DFT results

We ran r²SCAN on Sr₂LuNbO₆ (No. 14) and found that its bulk over shear modulus is 1.83, its longitudinal sound speed is 6.39 km/s, its transverse sound speed is 3.59 km/s, its mean sound speed is 4.00 km/s, its Debye temperature is 497 K and its minimum lattice thermal conductivity is 1.3 W/(m K). We ran HSE06 on C on O's site in K6Si2O7 (P21/c) (site 2a at 0 0 0) and found that its transition level above valence band (-1/-2) is 4.96 eV and its transition level below conduction band (-1/-2) is 0.29 eV. We ran r²SCAN+rVV10 on K₂PdPo₂ (No. 71) and found that its mean Bader charge (K) is 0.77 e, its mean Bader charge (Pd) is -0.34 e and its mean Bader charge (Po) is -0.60 e. We ran r²SCAN+rVV10 on BaMg₂Bi₂(0001) (P3̄m1) on top of BaSnO₃(110) (Pm3̄m), coincidence cell 2 and found that its work of separation is 1.30 J/m², its shortest distance across is 1.90 Å and its interface dipole is -1.12 eV. We ran PET-OMAD-S (machine-learned potential) on BaNiSn₃ (No. 107) (biaxially strained by -1% in the (001) plane) and found that its lowest optical phonon at the zone centre (negative if imaginary) is 73.18 cm⁻¹. We ran r²SCAN+rVV10 on Bi2CuSnSe5 (Cmc21) and found that its nearest neighbours (Cu–Se) is 2.38 Å, its nearest neighbours (Bi–Se) is 2.76 Å and its nearest neighbours (Sn–Se) is 2.77 Å. When 2H-GaS is calculated with rVV10, the lowest optical phonon at the zone centre (negative if imaginary) is 24.02 cm⁻¹. When Ti₃O₃N₂ (No. 63) (at a temperature of 300 K) is calculated with r²SCAN, the lattice thermal conductivity (a) is 10 W/(m K), the lattice thermal conductivity (b) is 8.8 W/(m K) and the lattice thermal conductivity (c) is 11 W/(m K). We ran r²SCAN on Ca2FeN2 (C2/m) and found that its magnetisation is 0.00 T and its lead of parallel spins over the best other order is -343 meV per magnetic atom. When B₂O₃ (No. 167) is calculated with r²SCAN+rVV10, the electron effective mass is 0.71 electron masses. When a Co_{Pd} center in CaPdP₂O₇ (No. 74) (in the growth limit that most favours this defect) is calculated with r²SCAN with HSE06 band edges (remark: further charges may be stable), the formation energy with Fermi level at valence band top (charge 0) is 0.33 eV and the formation energy with Fermi level at valence band top (charge -1) is 3.19 eV. We ran r²SCAN on the 99Ru Mössbauer spectrum of Mg2Hg2RuO6 (C2/m) and found that its isomer shift against Ru metal (Ru) is -0.28 mm/s, its quadrupole coupling (Ru) is -0.24 mm/s, its field gradient Vzz (Ru) is -3.09 ×10²¹ V/m² and its field gradient's asymmetry (Ru) is 0.32.